Calculations on La4P3Se (space group Pm-3m) with PET-OMAD-S (machine-learned potential) yield a transverse sound velocity v_t of the polycrystalline aggregate of 1.944 km/s and an elastic Debye temperature θ_D of 216.8 K.
With r²SCAN, we obtain for Ca2Ir3Al (space group R-3m) a ΔH_f of -0.64 eV atom⁻¹.